Calculated properties

1. monoclinic ZrIBr (Cm), temperature: 900, bands: hse06, carriers: holes, doping: 19: r2SCAN's bands fitted to HSE06's (with spin-orbit coupling) band gap used in the calculation (HSE06 with spin-orbit coupling) 0.94 eV
2. monoclinic PdBa4As2 (Cc): r2SCAN's bands fitted to HSE06's (with spin-orbit coupling) band gap used in the calculation (HSE06 with spin-orbit coupling) 1.31 eV
3. monoclinic ordered HgAs1.5P0.5 (P21), temperature: 600, bands: hse06, carriers: holes, doping: 19: r2SCAN's bands fitted to HSE06's (with spin-orbit coupling) band gap used in the calculation (HSE06 with spin-orbit coupling) 1.07 eV
4. hexagonal AlInO3 (P63/mmc): r2SCAN's bands fitted to HSE06's (with spin-orbit coupling) band gap used in the calculation (HSE06 with spin-orbit coupling) 4.11 eV
5. CuTeSeBr (P21/c), temperature: 600, bands: hse06, carriers: holes, doping: 19: r2SCAN's bands fitted to HSE06's (with spin-orbit coupling) band gap used in the calculation (HSE06 with spin-orbit coupling) 1.75 eV
6. CuTeCl5 (P4/n), temperature: 300, bands: hse06, carriers: electrons, doping: 19: r2SCAN's bands fitted to HSE06's (with spin-orbit coupling) band gap used in the calculation (HSE06 with spin-orbit coupling) 1.43 eV
7. tetragonal In2TlKTe4 (I422), temperature: 600, bands: hse06, carriers: electrons, doping: 19: r2SCAN's bands fitted to HSE06's (with spin-orbit coupling) band gap used in the calculation (HSE06 with spin-orbit coupling) 1.61 eV
8. HgCd3Te4 (P-43m): r2SCAN's bands fitted to HSE06's (with spin-orbit coupling) band gap used in the calculation (HSE06 with spin-orbit coupling) 0.82 eV
9. triclinic NbSe2Cl2 (P-1): r2SCAN's bands fitted to HSE06's (with spin-orbit coupling) band gap used in the calculation (HSE06 with spin-orbit coupling) 1.87 eV
10. Zr10Co9CuSn2Bi8 (P-4), temperature: 900, bands: hse06, carriers: electrons, doping: 19: r2SCAN's bands fitted to HSE06's (with spin-orbit coupling) band gap used in the calculation (HSE06 with spin-orbit coupling) 1.09 eV
11. Pb2TeSe (R-3m): r2SCAN's bands fitted to HSE06's (with spin-orbit coupling) band gap used in the calculation (HSE06 with spin-orbit coupling) 0.21 eV